Simulation summary

| Crystal | Space group | Functional | Remark | Result |
|---|---|---|---|---|
| tetragonal LiGaSn2P4 | I-4, #82 | DFT-HSE06 | - | cell volume (Z = 2) 365.3 Å³ |
| Cu3Au-type Pd3Pb | - | SCAN | - | unit cell volume (Z = 1) 66.84 Å³ |
| tetragonal GeSb2Se2Te2 | I-4m2, #119 | SevenNet-l3i5 (machine-learned potential) | - | unit-cell volume 402.2 Å³; number of atoms in the cell 14 |
| AlB5N6 | P-6m2 | PBE+D3(BJ) | - | unit cell volume 122.3 Å³; number of atoms in the cell 12 |
| monoclinic Na4MoO5 | C2/m, #12 | r2SCAN+rVV10 | - | unit cell volume (Z = 4) 544.0 Å³ |
| monoclinic Pb4TeBr6 | Cm, #8 | r2SCAN+rVV10 | - | unit cell volume 685.7 Å³; number of formula units Z 2 |
| rock-salt HfN | Fm-3m | DFT-r2SCAN | - | volume of the conventional unit cell (Z = 4) 91.81 Å³ |
| cubic Ba2TiHfO6 | Fm-3m, #225 | SevenNet-l3i5 (machine-learned potential) | - | unit cell volume 558.2 Å³; number of atoms in the cell 40; volume per atom 13.96 Å³ |
| monoclinic SnGeO4 | P2/c, #13 | r2SCAN+rVV10 | - | cell volume 124.3 Å³; number of formula units Z 2; volume per atom 10.36 Å³ |
| monoclinic YScTa2O8 | P2, #3 | TPSS | - | conventional cell volume 148.4 Å³; number of atoms in the cell 12 |
| rutile SnO2 | P42/mnm | PET-OMAD-S+D3(BJ) (machine-learned potential) | - | unit cell volume 72.08 Å³; number of atoms in the cell 6 |
| β-O | R-3m, #166 | DFT (LDA) | - | unit cell volume (hexagonal axes) 90.58 Å³; number of atoms in the cell 6; volume per atom 15.10 Å³ |
| monoclinic SrCaSn2S4 | P2/m, #10 | PET-OMat-S (machine-learned potential) | - | unit cell volume 206.0 Å³; number of atoms in the cell 8 |
| NbCo6Ni5 | Cmmm | DFT-HSE06 | doubtful | unit-cell volume 297.2 Å³; number of atoms in the cell 24 |
| tetragonal BaPt2Cu4 | I4/mmm, #139 | HSE03 | - | unit cell volume (Z = 2) 232.9 Å³ |
| orthorhombic Ca2AlSi | Amm2, #38 | optB88-vdW | - | cell volume 204.7 Å³; number of atoms in the cell 8 |
| rhombohedral ScAuTe2 | R-3m, #166 | DFT-PBEsol | - | volume of the conventional unit cell (hexagonal axes, Z = 3) 377.1 Å³; volume per atom 31.42 Å³ |
| hexagonal CaIr3B2 | P6/mmm, #191 | DFT-r2SCAN | - | cell volume V 79.56 Å³; number of atoms in the cell 6 |
| monoclinic C20H14BN | P21, #4 | r2SCAN+rVV10 | - | unit-cell volume 666.0 Å³; number of formula units Z 2 |
| orthorhombic Hf2ScMn3Ge3 | Amm2, #38 | DFT-r2SCAN | - | unit cell volume (Z = 2) 302.8 Å³; volume per atom 16.82 Å³ |
| cubic Nb6PtAu | Pm-3, #200 | DFT-PBE | - | volume of the conventional unit cell (8 atoms) 141.2 Å³; volume per atom 17.65 Å³ |
| triclinic C8H34Co4N4O18P6 | P-1, #2 | r2SCAN+rVV10 | - | cell volume V (74 atoms) 706.0 Å³ |
| tetragonal BiCu2F8 | I422, #97 | DFT-r2SCAN | - | unit cell volume (22 atoms) 304.0 Å³ |
| cubic SrB6 | Pm-3m, #221 | DFT-PBE | - | volume of the conventional unit cell (Z = 1) 74.02 Å³ |